Computed values

Compound, Symmetry, Case, Functional, G₀W₀ margin of the topological class [eV], Signed inversion gap at the G0W0 level (negative when bands are inverted) [eV], Lasting inversion energy from one-shot GW [eV]
SnBi2Sb2Se4, "P-3m1, No. 164", start: HSE06, G0W0 from HSE06 with spin-orbit coupling, 0.67, -0.82, -0.67